Simulation summary

According to r²SCAN, MnNi7As2 (space group I4/mmm) has a K_0 of 169 GPa.
According to r²SCAN, ErAsSe (space group #62) has an elastic modulus c44 of 90.9 GPa, an elastic modulus c55 of 43.6 GPa and an elastic modulus c66 of 43.7 GPa.
According to r²SCAN shifted to the HSE06 gap, Bi₂CaO₄ (space group #43) has a calculated absorption onset relative to the band gap of 0.12 eV, an E_onset (direct absorption, α = 10/μm) of 3.29 eV, an α_dir(589 nm) of 0.00 per μm and a limiting efficiency of a 0.5-micrometre-thick solar cell based on the direct absorption spectrum of 14.2 %.
At the r²SCAN level, Mo₅Nb (space group #65) shows a Debye temperature Θ_D from the average sound velocity of 446.1 K.